DFT results

Rb2CuFe(CN)6 (space group I4/mmm, no. 139) was studied in r²SCAN, where its C 2p electron count per atom (filled states) equals 2.5, its centre of gravity of the occupied C 2p states with respect to the top of the valence band equals -3.98 eV, its N 2p electron count per atom (filled states) equals 3.8 and its centre of gravity of the occupied N 2p states with respect to the top of the valence band equals -3.84 eV.

Within r²SCAN and r²SCAN+rVV10, Ga2Te2Se (space group Cc, no. 9) (remark: signs depend on the cell's orientation) is found to have an EO coefficient r33 of 7.12 pm/V, an EO coefficient r11 of 4.33 pm/V, an EO coefficient r13 of -4.00 pm/V, an EO coefficient r51 of -2.66 pm/V, an EO coefficient r53 of 2.27 pm/V and an EO coefficient r31 of 1.77 pm/V.

Within phonons at Γ and the response to a field (r²SCAN+rVV10), Sr2ZnAs2 (space group Ibam, no. 72) (temperature: 600, bands: hse06, carriers: holes, doping: 19) is found to have a DC dielectric constant specified in the AMSET settings of 17.7 and an effective polar optical phonon energy of 24 meV.

LiGaCl4 (space group P2_1/c, no. 14) was studied in r²SCAN, where its elastic modulus c11 equals 31.7 GPa, its elastic modulus c12 equals 5.5 GPa, its elastic modulus c13 equals 7.7 GPa, its elastic modulus c22 equals 11.7 GPa, its elastic modulus c23 equals 4.8 GPa and its elastic modulus c33 equals 20.3 GPa.

Within r²SCAN+U shifted to the HSE06 gap, BiCoTeO6 (space group P-31c) is found to have a threshold energy for direct absorption of 1 per micrometer of 3.41 eV, a calculated blueshift of the absorption onset from the bandgap of 0.18 eV, a threshold energy for direct absorption of 10 per micrometer of 3.76 eV, a 589 nm absorption coefficient due to k-conserving transitions of 0.00 per μm and an ideal solar cell efficiency for a 0.5 μm thick absorber with direct absorption only of 1.6 %.

Within HSE, HgZnAs4 (space group Pc, no. 7) is found to have a calculated direct band gap of 1.26 eV.

Within HSE06 + spin-orbit coupling, electron transport in CuNbO3 (space group C2/m, no. 12) is found to have a S (300 K, doping 1e+18 cm⁻³) of -741 uV/K, a S (300 K, doping 1e+19 cm⁻³) of -543 uV/K, a S (300 K, doping 1e+20 cm⁻³) of -344 uV/K and a S (300 K, doping 1e+21 cm⁻³) of -140 uV/K.

Mn2Ga2Si (space group P-3m1) was studied in r²SCAN, where its elastic modulus c11 equals 195 GPa, its elastic modulus c12 equals 108 GPa, its elastic modulus c13 equals 42.7 GPa, its elastic modulus c33 equals 241 GPa, its elastic modulus c44 equals 58.2 GPa and its elastic modulus c14 equals -22.6 GPa.

The Be–vacancy complex (Be_Ga–V_Ga) in beta-Ga2O3 was studied in PBE0 (remark: Be_Ga–v_Ga(0) can rearrange into a lower defect; Be_Ga–v_Ga can rearrange into a lower defect), where its metastable transition level ε(0/-1) measured from the VBM equals 2.12 eV.

Within r²SCAN, NaPrO2 (space group I41/amd) is found to have a crystallographic density D_x of 5.13 g/cm3 and a decomposition energy ΔE_d (compound minus competing phases) of -89 meV atom⁻¹.

ScWRh6 (space group P4/mmm) was studied in r²SCAN, where its unscreened free-carrier plasma energy ħω_p equals 5.42 eV, its smallest eigenvalue of the unscreened plasma frequency tensor equals 5.19 eV, its lowest plasmon energy ħω_pl equals 9.81 eV, its plasmonic figure of merit −ε′/ε″ at 633 nm equals 0.09, its solar absorptivity of the opaque material equals 34 % and its visible transmittance T_vis at a film thickness of 10 nm equals 10 %.

Ra3In2O5Br2 (space group I4/mmm) was studied in r²SCAN, where its nearest-neighbour In–O distance equals 2.07 Å, its nearest-neighbour Ra–O distance equals 2.80 Å and its nearest-neighbour Ra–Br distance equals 3.35 Å.